Simulation summary

crystal  method  remark  migration energy E_m [eV]  binding energy of the trap [eV]  log10 D_eff (D_eff in m²/s)  log10 of the apparent solubility constant in mol/(m³ Pa^(1/2))
H in Ir with 10 ppm of Ti impurities (+1.2 GPa, 500 °C)  VASP (PBEsol)  positive pressure is hydrostatic tension  0.504  0.122  -9.813  -5.41
H in Rh with 10 ppm of Ir impurities (+0.8 GPa, 140 °C)  Ours   (LDA)  positive pressure is hydrostatic tension  0.551  -0.00785  -13.05  0.299